Within r²SCAN, neutral interstitial Cu in In₄P₂AsSb (space group Cm, monoclinic) (32-atom host supercell, chemical potentials taken from the elemental phases) (remark: doubtful) is found to have an E_f of 1.6 eV. A neutral vacant Zr site in Hf-Zr-Zn compound HfZr₂Zn₃ (space group P4/mmm, tetragonal) (24-atom host supercell, chemical potentials taken from the elemental phases) was studied in HSE06 (remark: doubtful: it includes the strain energy of another functional's geometry), where its E_f equals 2.3 eV.